Within PET-OMAD-S (machine-learned potential), trigonal GeSi₅ in P3m1, trigonal is found to have an entropy S at T = 298.15 K of 133.44 J/(mol K).
Within r2SCAN, rhombohedral LaRhH₆ in R-3m, rhombohedral is found to have an entropy S at T = 298.15 K of 107.12 J/(mol K).
Within PET-OMAD-S (machine-learned potential), rhombohedral GaAlP₂ in R3m, rhombohedral is found to have an entropy S at T = 298.15 K of 99.20 J/(mol K).
TaPd in P4/mmm was studied in PET-OMAD-S (machine-learned potential), where its entropy S at T = 298.15 K equals 74.64 J/(mol K).
LaAg2Al3 in P6/mmm was studied in PET-OMAD-S (machine-learned potential), where its entropy S at T = 298.15 K equals 216.06 J/(mol K).
hexagonal HfSiC₂ in P6₃mc, hexagonal was studied in PET-OMAD-S (machine-learned potential), where its entropy S at T = 298.15 K equals 71.68 J/(mol K).
Sc2InN3 in P-3m1 was studied in PBEsol, where its entropy S at T = 298.15 K equals 111.36 J/(mol K).
ZrSnTe in P4/nmm was studied in PBEsol, where its entropy S at T = 298.15 K equals 111.93 J/(mol K).
trigonal Sr₂CaTe₃ in P-3m1, trigonal was studied in r2SCAN, where its entropy S at T = 298.15 K equals 264.42 J/(mol K).
tetragonal TiAlC₂ in P4/mmm, tetragonal was studied in r2SCAN, where its entropy S at T = 298.15 K equals 60.44 J/(mol K).
Within PET-OMAD-S (machine-learned potential), trigonal Ca₂CdO₃ in P-3m1, trigonal is found to have an entropy S at T = 298.15 K of 139.14 J/(mol K).
tetragonal ScYN₂ in P4/nmm, tetragonal was studied in PBEsol, where its entropy S at T = 298.15 K equals 75.64 J/(mol K).
BaCaSe2 in R-3m was studied in PBEsol, where its entropy S at T = 298.15 K equals 161.84 J/(mol K).
Within r2SCAN, hexagonal AgCu₂Ga in P-6m2, hexagonal is found to have an entropy S at T = 298.15 K of 155.04 J/(mol K).
rhombohedral MgSi₂ in R-3m, rhombohedral was studied in PET-OMAD-S (machine-learned potential), where its entropy S at T = 298.15 K equals 75.69 J/(mol K).
anti-Ruddlesden-Popper Ca₄P₂O was studied in PET-OMAD-S (machine-learned potential), where its entropy S at T = 298.15 K equals 209.79 J/(mol K).
trigonal MgCd₂O₃ in P-3m1, trigonal was studied in PBEsol, where its entropy S at T = 298.15 K equals 144.36 J/(mol K).
VMo2 in I4/mmm was studied in r2SCAN, where its entropy S at T = 298.15 K equals 78.60 J/(mol K).
Within r2SCAN, rhombohedral CaGa₂As₂ in R-3m, rhombohedral is found to have an entropy S at T = 298.15 K of 169.00 J/(mol K).
Within PBEsol, ScSe in P-6m2 is found to have an entropy S at T = 298.15 K of 64.30 J/(mol K).
rhombohedral SrIn₂P₂ in R-3m, rhombohedral was studied in r2SCAN, where its entropy S at T = 298.15 K equals 172.35 J/(mol K).
rhombohedral CaSnSe₂ in R-3m, rhombohedral was studied in PBEsol, where its entropy S at T = 298.15 K equals 166.12 J/(mol K).
Within r2SCAN, SrMg2N2 in P-3m1 is found to have an entropy S at T = 298.15 K of 97.15 J/(mol K).
trigonal CaCd₂Sb₂ in P-3m1, trigonal was studied in PET-OMAD-S (machine-learned potential), where its entropy S at T = 298.15 K equals 226.70 J/(mol K).